1. NaSmO2 (I4_1/amd, no. 141): r2SCAN+SOC (remark: other calculations of this phase find no net moment) magnetic moment 4.98 μB per formula unit
2. RaPd5P3 (Cmcm, no. 63): r2SCAN total magnetic moment per formula unit 0.00 μB
3. Mg2PdIn (Fm-3m, no. 225): PBE total magnetic moment per formula unit 0.00 μB
4. Fe3Co3Cu4 (P3m1, no. 156): HSE12s (remark: another spin order may be lower) total spin moment 14.96 μB per formula unit
5. Cd4MnSe4Te (I-4, no. 82): PBEsol+U total magnetic moment per formula unit 5.0 μB
6. CoCd2O3 (Cc, no. 9): PBEsol (remark: not the ground state) net moment per formula unit 3.13 μB
7. Fe3Ni (R-3m): HISS net magnetic moment 9.64 μB per formula unit
8. dipotassium oxalate (Pbam, no. 55): r2SCAN magnetic moment 0.00 μB/formula unit
9. InSbTe3 (R3m, no. 160): HSE06+D3 total spin moment 0.00 μB per formula unit
10. MgNiO2 (P4/nmm, no. 129): r2SCAN+U total magnetic moment 0.00 μB per formula unit
11. Fe3As2 (P-3m1, no. 164): PBEsol+SOC (remark: another spin order may be lower) magnetic moment 0.84 μB per formula unit
12. K3Ag3As2 (R-3m, no. 166): r2SCAN+rVV10 total magnetic moment 0.00 μB/formula unit